{"compound": "tetragonal Al2VTa", "space_group": "P4/mmm", "method": "r2SCAN meta-GGA", "modulus of the V atomic spin moment with SO coupling [μB]": 0.97}
{"compound": "FeTaO4", "space_group": "Pbcn", "method": "r2SCAN+U", "modulus of the Fe atomic spin moment with SO coupling [μB]": 4.02}
{"compound": "monoclinic NpRbCl4", "space_group": "C2/c", "method": "r2SCAN+rVV10", "modulus of the Np atomic spin moment with SO coupling [μB]": 3.57, "total spin moment (SOC included) [μB per formula unit]": 3.88}
{"compound": "monoclinic NaNpWO8S", "space_group": "C2", "method": "r2SCAN meta-GGA", "modulus of the Np atomic spin moment with SO coupling [μB]": 3.32}
{"compound": "monoclinic VTl2LiCl6", "space_group": "C2/m", "method": "r2SCAN+U+rVV10", "modulus of the V atomic spin moment with SO coupling [μB]": 1.73}
{"compound": "rhombohedral PuY3Rb4Se8", "space_group": "R-3m", "method": "r2SCAN+rVV10", "modulus of the Pu atomic spin moment with SO coupling [μB]": 4.64, "total spin moment (SOC included) [μB per formula unit]": 4.85}
{"compound": "tetragonal Ga5FeHf", "space_group": "P4/mmm", "method": "r2SCAN meta-GGA", "modulus of the Fe atomic spin moment with SO coupling [μB]": 1.73}
{"compound": "Mn2TaGa", "space_group": "Fm-3m", "method": "r2SCAN meta-GGA", "modulus of the Mn atomic spin moment with SO coupling [μB]": 3.12, "modulus of the Ta atomic spin moment with SO coupling [μB]": 0.81, "total spin moment (SOC included) [μB per formula unit]": 5.02}